Task: estimate the DFT (r2SCAN) result for Hf8C3N2 in C2/m.
Answer: density of states at the Fermi energy 0.37 per eV per atom